{"compound": "tetragonal MgMn₅O₈", "space_group": "I4̄m2, #119", "method": "r2SCAN+U", "effective density of valence states at 300 K [per cm³]": 3e+20, "distance to the next valence band of its spin [eV]": 0.02, "distance to the valence top of the other spin [eV]": 0.24}
{"compound": "monoclinic Ce₂Cs₃S₆U", "space_group": "C2/m, #12", "method": "r2SCAN+rVV10", "effective density of valence states at 300 K [per cm³]": 1.6e+21, "distance to the next valence band of its spin [eV]": 0.00, "distance to the valence top of the other spin [eV]": 2.60}
{"compound": "monoclinic Ag₃F₆Mg", "space_group": "P2₁/c, #14", "method": "DFT-r2SCAN", "effective density of valence states at 300 K [per cm³]": 1.1e+21, "distance to the next valence band of its spin [eV]": 0.00, "distance to the valence top of the other spin [eV]": 0.04}
{"compound": "orthorhombic FO₅V₃", "space_group": "Pmn2₁, #31", "method": "r2SCAN+U", "effective density of valence states at 300 K [per cm³]": 4.6e+20, "distance to the next valence band of its spin [eV]": 0.00, "distance to the valence top of the other spin [eV]": 1.66}
{"compound": "monoclinic Br₆Np₂Tl", "space_group": "C2/m, #12", "method": "r2SCAN+rVV10", "effective density of valence states at 300 K [per cm³]": 1.8e+20, "distance to the next valence band of its spin [eV]": 0.96}
{"compound": "rhombohedral La₃Rb₃S₈U", "space_group": "R3̄m, #166", "method": "r2SCAN+rVV10", "effective density of valence states at 300 K [per cm³]": 8.4e+19, "distance to the next valence band of its spin [eV]": 0.30, "distance to the valence top of the other spin [eV]": 1.70}
{"compound": "triclinic FeLiO₁₄P₄V", "space_group": "P1, #1", "method": "r2SCAN+U", "effective density of valence states at 300 K [per cm³]": 7.7e+20, "distance to the next valence band of its spin [eV]": 0.47, "distance to the valence top of the other spin [eV]": 0.55}
{"compound": "orthorhombic La₃O₆V", "space_group": "Cmc2₁, #36", "method": "r2SCAN+U", "effective density of valence states at 300 K [per cm³]": 3.6e+20, "distance to the next valence band of its spin [eV]": 0.00, "distance to the valence top of the other spin [eV]": 2.61}
{"compound": "monoclinic C₆CuFeK₂N₆", "space_group": "C2/m, #12", "method": "DFT-r2SCAN", "effective density of valence states at 300 K [per cm³]": 2.4e+20, "distance to the next valence band of its spin [eV]": 0.01, "distance to the valence top of the other spin [eV]": 0.00}
{"compound": "monoclinic MnO₁₂TiV₄", "space_group": "C2, #5", "method": "r2SCAN+U", "effective density of valence states at 300 K [per cm³]": 2.7e+20, "distance to the next valence band of its spin [eV]": 0.04, "distance to the valence top of the other spin [eV]": 1.92}
{"compound": "cubic K₄NaO₁₂Pu₃", "space_group": "Im3̄m, #229", "method": "DFT-r2SCAN", "effective density of valence states at 300 K [per cm³]": 1.8e+20, "distance to the next valence band of its spin [eV]": 0.07, "distance to the valence top of the other spin [eV]": 1.01}
{"compound": "orthorhombic O₅VY₂", "space_group": "P2₁2₁2₁, #19", "method": "r2SCAN+U", "effective density of valence states at 300 K [per cm³]": 5.2e+20, "distance to the next valence band of its spin [eV]": 0.00, "distance to the valence top of the other spin [eV]": 1.60}
{"compound": "LiEuP4O12", "space_group": "C2/c", "method": "DFT-r2SCAN", "effective density of valence states at 300 K [per cm³]": 9.7e+20, "distance to the next valence band of its spin [eV]": 0.00, "distance to the valence top of the other spin [eV]": 0.25}
{"compound": "monoclinic F₅Mo", "space_group": "C2/m, #12", "method": "r2SCAN+U+rVV10", "effective density of valence states at 300 K [per cm³]": 1.5e+21, "distance to the next valence band of its spin [eV]": 0.05, "distance to the valence top of the other spin [eV]": 0.08}
{"compound": "orthorhombic LiNpO₃Rb", "space_group": "Cmcm, #63", "method": "DFT-r2SCAN", "effective density of valence states at 300 K [per cm³]": 1e+21, "distance to the next valence band of its spin [eV]": 0.00, "distance to the valence top of the other spin [eV]": 2.38}
{"compound": "monoclinic CrMnO₅Y", "space_group": "P2₁/c, #14", "method": "r2SCAN+U", "effective density of valence states at 300 K [per cm³]": 1.8e+20, "distance to the next valence band of its spin [eV]": 0.00, "distance to the valence top of the other spin [eV]": 1.35}
{"compound": "tetragonal AmCl₆Cs₂", "space_group": "I4/mmm, #139", "method": "r2SCAN+rVV10", "effective density of valence states at 300 K [per cm³]": 4.2e+19, "distance to the next valence band of its spin [eV]": 0.50, "distance to the valence top of the other spin [eV]": 0.88}
{"compound": "CaCrB3O7", "space_group": "Cmme", "method": "r2SCAN+U", "effective density of valence states at 300 K [per cm³]": 7.2e+19, "distance to the next valence band of its spin [eV]": 0.08, "distance to the valence top of the other spin [eV]": 1.15}
{"compound": "monoclinic C₁₂H₁₂Br₂CuN₂", "space_group": "C2/c, #15", "method": "r2SCAN+rVV10", "effective density of valence states at 300 K [per cm³]": 6.6e+20, "distance to the next valence band of its spin [eV]": 0.00, "distance to the valence top of the other spin [eV]": 0.01}
{"compound": "C7H14CuN4S2", "space_group": "P21", "method": "r2SCAN+rVV10", "effective density of valence states at 300 K [per cm³]": 1.8e+20, "distance to the next valence band of its spin [eV]": 0.00, "distance to the valence top of the other spin [eV]": 0.15}
{"compound": "rhombohedral NiCoCm₂O₆", "space_group": "R3̄, #148", "method": "r2SCAN+U", "effective density of valence states at 300 K [per cm³]": 8.6e+19, "distance to the next valence band of its spin [eV]": 0.05, "distance to the valence top of the other spin [eV]": 0.26}
{"compound": "monoclinic NbO₆PuRb", "space_group": "C2, #5", "method": "DFT-r2SCAN", "effective density of valence states at 300 K [per cm³]": 8.3e+20, "distance to the next valence band of its spin [eV]": 0.31, "distance to the valence top of the other spin [eV]": 0.72}
{"compound": "monoclinic Cl₆KTi₂", "space_group": "C2/m, #12", "method": "r2SCAN+U+rVV10", "effective density of valence states at 300 K [per cm³]": 7.9e+20, "distance to the next valence band of its spin [eV]": 0.42, "distance to the valence top of the other spin [eV]": 2.82}
{"compound": "triclinic CuF₆V", "space_group": "P1̄, #2", "method": "DFT-r2SCAN", "effective density of valence states at 300 K [per cm³]": 5.2e+20, "distance to the next valence band of its spin [eV]": 0.43, "distance to the valence top of the other spin [eV]": 1.37}